optB88-vdW run on rock-salt magnesium monoxide finished: incompressibility = 157 GPa [observed: bulk modulus 160 GPa (periclase, isothermal)]
r²SCAN run on HfNiIrGa in I-4m2 finished: incompressibility = 201 GPa
HISS run on Ba5SrS2Se4 in C2/m finished: incompressibility = 43 GPa
r²SCAN run on SrIrIn2 in Cmcm finished: incompressibility = 61 GPa
r²SCAN run on Sc2Co3In in P63/mmc (remark: doubtful) finished: incompressibility = 112 GPa
r²SCAN+D4 run on ScNb2N2 in R-3m finished: incompressibility = 249 GPa
r²SCAN run on RhPtSi in F-43m finished: incompressibility = 233 GPa
r²SCAN run on Zr4IrAg in P4/mmm finished: incompressibility = 127 GPa
r²SCAN run on LaScAg2 in P4/mmm finished: incompressibility = 68 GPa
r²SCAN run on cubic perovskite caesium magnesium fluoride finished: incompressibility = 73 GPa
r²SCAN+rVV10 run on mercuric phosphide (Hg3P2) in R-3m finished: incompressibility = 22 GPa
r²SCAN run on Zr2TaRh3 in Immm finished: incompressibility = 193 GPa